trigonal Ag2As2BaCa (space group P-3m1, no. 164) by GGA-PBEsol -> volume of the unit cell (6 atoms) 143.7 Å³